First-principles data

According to DFT (r2SCAN), LiGaGeSe$_4$ (I$\bar{4}$, No. 82) has an atomic volume of 25.4 Å³ per atom.
According to DFT (r2SCAN), LaGdAc2O6 (C2/m) has an E$_f$ of -3.62 eV/atom.
At the WC level, KYSe$_2$ (R$\bar{3}$m, No. 166) shows a hole conductivity effective mass (directional harmonic mean) of 0.418 m_e.
According to r2SCAN, of the electrons alone, at long wavelengths, LiSnBr3 (R3c) has a n of 2.006 and a refractive index anisotropy (Δn) of 0.034.
At the rev-vdW-DF2 level, NbMoTe$_4$ (Cm, No. 8) shows a density ρ of 7.53 g/cm^3, an energy relative to the most stable decomposition products of 16 meV atom⁻¹ and an electronic density of states at the Fermi level N(E$_F$) of 0.60 per eV per atom.
At the PET-OMAD-S (machine-learned potential) level, K$_4$BrF$_3$ (Pm$\bar{3}$m, No. 221) shows an arithmetic mean of the Voigt and Reuss shear moduli of 12.86 GPa, a Hill-averaged Young's modulus of 32.16 GPa, a maximum phonon frequency at Γ (simulation cell) of 252.8 cm⁻¹, a Poisson's ratio (Voigt–Reuss–Hill average) of 0.251, a polycrystalline longitudinal elastic wave velocity v$_l$ of 3.944 km/s and a polycrystalline transverse sound velocity of 2.274 km/s.
At the DFT-PBE level, NiCu$_2$Al (P2/m, No. 10) shows a frequency of the lowest Γ-point optical mode (negative values denote imaginary frequencies) of 91.67 cm⁻¹.
According to DFT-PBE, KWMoO6 (F-43m) has a B$_0$ of 201 GPa.
At the DFT-PBE level, Cs2SiP2 (Ibam) shows a calculated lowest direct bandgap of 1.79 eV.
According to DFT-PBEsol, CaHf(BO$_3$)$_2$ (R$\bar{3}$, No. 148) (window: 770 1250) has a position of the strongest infrared absorption line in the range 770 to 1250 cm⁻¹ of 1206 cm⁻¹, a maximum IR mode intensity (770–1250 cm⁻¹) of 6403 km/mol per formula unit, an integrated infrared intensity per unit volume over the 770–1250 cm⁻¹ region of 58.02 km/mol per Å³ and a maximum phonon frequency ω$_{max}$ at the Gamma point (no NAC) of 1232 cm⁻¹.
At the DFT-PBEsol level, rhombohedral Sb (R$\bar{3}$m, No. 166) (biaxially strained by +2% in the (10$\bar{1}$0) plane, cell otherwise fixed) (remark: doubtful) shows an electrical resistivity at 300 K of 31.3 μΩ·cm. In experiments on unstrained Sb (R-3m), the resistivity is 39.1 μΩ cm (electrical conductivity).
At the DFT (r2SCAN) level, CaLaTl (Pnma) (no spin) shows a density ρ of 6.38 g/cm^3, a cohesive energy E$_c$ of 3.15 eV/atom and an electronic density of states at the Fermi level N(E$_F$) of 0.25 per eV per atom.